r2SCAN predicts that LiPa₂PuS₄ (P2/m) has a plasma frequency of 1.24 eV, a rms Fermi velocity of 1.72 ×10⁵ m/s, a resistivity times mean free path of 59.8 ×10⁻¹⁶ Ω m², a lowest plasma frequency of 1.07 eV, a highest plasma frequency of 1.52 eV and a resistivity times mean free path along best axis of 39.7 ×10⁻¹⁶ Ω m².

TPSS predicts that Na₂Sc₂As₂O (I4/mmm) has a density of states within about 0.2 eV of the Fermi level of 0.095 states/eV per atom.

GW (G0W0 from r²SCAN) gives Y₃NbO₇ (P1̄) a theoretical least direct gap of 5.06 eV, a quasiparticle weight at valence top of 0.77, a quasiparticle weight at conduction bottom of 0.79, a theoretical band gap with spin-orbit coupling of 4.99 eV and a theoretical least direct gap with spin-orbit coupling of 5.05 eV.

HSE06 predicts that Li migration by the vacancy mechanism in CdTe (F-43m) (zinc-blende, on Cd's site, paired with a vacancy of Cd, charge -3) (remark: The guest and the vacancy have formal charges of one sign, so they may repel, and be kept together only by the definition) has a migration barrier (in all three dimensions) of 0.98 eV and a top of the highest hop in which the guest moves of 0.57 eV.

r2SCAN predicts that Li₄Pd₂TlGe (P4̄m2) has a field gradient Vzz (Pd) of 2.48 ×10²¹ V/m², a field gradient's asymmetry (Pd) of 0.84, a quadrupole coupling size (Pd) of 39.6 MHz, a highest NQR line (Pd) of 10.8 MHz, a field gradient Vzz (Tl) of -5.63 ×10²¹ V/m² and a field gradient's asymmetry (Tl) of 0.00.

r²SCAN+rVV10 predicts that Rb₂CeAcS₄ (P2/m) has an electron effective mass of 13.00 m_e.

r2SCAN gives Co₃Sn₂Se₂ (R3̄m) a log moment slope with log volume of 1.19 and a hydrostatic bulk modulus of 102 GPa.

r2SCAN gives BaCaInGa (F4̄3m) a states at the Fermi level per eV per atom of its element (Ba 5d) of 0.30, a states at the Fermi level per eV per atom of its element (Ca 3d) of 0.25, a states at the Fermi level per eV per atom of its element (In 5s) of 0.034, a states at the Fermi level per eV per atom of its element (In 5p) of 0.48, a states at the Fermi level per eV per atom of its element (Ga 4s) of 0.055 and a states at the Fermi level per eV per atom of its element (Ga 4p) of 0.48.

r2SCAN gives Cu₂ZnSiTe₂S₂ (C2) a volume of 22.0 Å³/atom.

HSE06 predicts that Mo₂Ga (I4/mmm) has a density of states within about 0.2 eV of the Fermi level of 0.626 states/eV per atom and a mean Fermi velocity of 4.704 10⁵ m/s.

r²SCAN+D3(BJ) predicts that C12H9NOS2 (P21/c) (at 1 GPa) (remark: doubtful: the cell isn't fully relaxed) has a hole mass (harmonic mean over directions) of 1.636 m_e.

r²SCAN+rVV10 gives WCl6 (P-3m1) a rms displacement along one axis at 0 K (W) of 0.038 Å and a rms displacement along one axis at 0 K (Cl) of 0.064 Å.

r2SCAN predicts that Ca4LaAg5 (P4/mmm) has a shear modulus of 16.8 GPa, a Young's modulus of 44.5 GPa, a Poisson ratio of 0.32, a density of 5.45 g/cm³, a hydrostatic bulk modulus of 41.8 GPa and a universal anisotropy index of 0.29.

vdW-DF2 predicts that SbAl₂NAs₂ (Imm2) has a density of states within about 0.2 eV of the Fermi level of 0.298 states/eV per atom.

r2SCAN predicts that Li replacing Pt (LiPt) in tetragonal PtS (1 in 16) has a theoretical widest gap near the Fermi level of 0.919 eV and a theoretical gap between filled and empty levels of 0.000 eV. In experiments on undoped PtS (P42/mmc), the band gap is 0.64 eV (thermal gap).

r²SCAN+rVV10 and r²SCAN predicts that Ba2MgHfS5 (Cmc21) has an electron Frohlich coupling of 2.47, an electron polaron binding of 72 meV, a hole Frohlich coupling of 3.40 and a hole polaron binding of 98 meV.